Within r2SCAN+D4, In4NPSbAs (I-4) is found to have a unit cell volume of 399.6 Å³ and a number of atoms in the cell of 16.
Within DFT (PBE), Ba3CaSe4 (P-3m1) is found to have a conventional cell volume of 551.5 Å³, a number of formula units Z of 2 and a volume per atom of 34.47 Å³.
Within DFT (PBE), lanthanum lutetium oxide (LaLuO3) (R-3c) is found to have a unit cell volume (hexagonal axes) of 452.4 Å³ and a number of formula units Z of 6.
Within DFT (PBE), SrIn2Ag (P4/mmm) is found to have a cell volume V (Z = 1) of 107.3 Å³.
Within vdW-DF-C09, BaLaIr (P3m1) (remark: doubtful: it relaxed to a cell whose proportions differ from the given one's by over 8%) is found to have a cell volume V (Z = 1) of 102.8 Å³.
Within SevenNet-0 (machine-learned potential), LiHF2 (R-3m) is found to have a unit-cell volume (hexagonal axes) of 107.2 Å³ and a number of formula units Z of 3.
Within DFT (PBEsol), Zr2PdSi2 (Immm) is found to have a unit cell volume of 166.4 Å³ and a number of formula units Z of 2.
ErPdTl (P-62m) was studied in DFT (r2SCAN), where its unit-cell volume (Z = 3) equals 193.3 Å³.
Within DFT (r2SCAN), FeCoGa2 (P4/mmm) is found to have a volume of the conventional unit cell (4 atoms) of 48.88 Å³ and a volume per atom of 12.22 Å³.
AuPSe4 (P-1) was studied in r2SCAN+rVV10+SOC, where its cell volume V (Z = 2) equals 343.4 Å³.
Within SevenNet-0 (machine-learned potential), Mn3IrN (Pm-3m) is found to have a volume of the conventional unit cell of 59.34 Å³ and a number of formula units Z of 1.
Within DFT (PBEsol), CsO2F2 (C2/m) is found to have a conventional cell volume (10 atoms) of 256.8 Å³ and a volume per atom of 25.68 Å³.